Computed values

rVV10+SOC predicts that rhombohedral Ag₂RuBr₆ (R3̄) has a magnetic moment per formula unit of 1.95 μB.